Formula	Symmetry	Functional	Result
orthorhombic OsBeSi	Pnma, no. 62	r2SCAN meta-GGA	unit-cell volume 136.3 Å³; number of formula units Z 4
tetragonal Ta₆ON₅	I4/mmm, no. 139	rMS-RPBEl	volume of the unit cell (Z = 2) 303.3 Å³
orthorhombic YMnAl	Imma, no. 74	r²SCAN+rVV10	unit cell volume (12 atoms) 239.3 Å³; volume per atom 19.94 Å³
rhombohedral fluorine	R-3m, no. 166	HSE06+D3	cell volume (hexagonal axes) 96.30 Å³; number of atoms in the cell 6
stannite Cu2ZnGeSe4	I-42m	DFT (PBE)	unit-cell volume (Z = 2) 367.3 Å³; volume per atom 22.95 Å³
tetragonal Ca₂LiZn₃Al₄	P-4m2, no. 115	MACE-MPA-0 (machine-learned potential)	volume of the unit cell (10 atoms) 198.7 Å³
orthorhombic CNBr	Pmmn, no. 59	r²SCAN+D4	unit cell volume 132.4 Å³; number of formula units Z 2
NH4(H2O2)F	Pnma	r²SCAN+rVV10	unit cell volume 301.6 Å³; number of atoms in the cell 40; volume per atom 7.540 Å³
LaHg3Si	Fmm2	SOGGA	unit cell volume 450.6 Å³; number of atoms in the cell 20
monoclinic C₁₀H₁₀I₄N₂Pt	C2/m, no. 12	r²SCAN+D3(BJ)	volume of the unit cell 775.7 Å³; number of formula units Z 2
monoclinic Bi₂ScS₄Cl	C2/m, no. 12	vdW-DF3-opt1	unit cell volume 359.9 Å³; number of formula units Z 2
rhombohedral KNiF₆	R-3m, no. 166	r²SCAN+U	unit cell volume (hexagonal axes) 317.8 Å³; number of formula units Z 3
ZrPdIn5	P4/mmm	DFT-LDA	unit cell volume 147.3 Å³; number of atoms in the cell 7; volume per atom 21.04 Å³
rhombohedral Sr₃Sb₂O₈	R-3m, no. 166	PET-OMAD-S (machine-learned potential)	unit cell volume (hexagonal axes, Z = 3) 608.8 Å³
NaLiNb2Se4	P-3m1	r2SCAN meta-GGA	volume of the conventional unit cell 154.5 Å³; number of formula units Z 1
trigonal tellurium	P3₁21, no. 152	PET-OMAD-S (machine-learned potential)	conventional cell volume (3 atoms) 95.47 Å³; volume per atom 31.82 Å³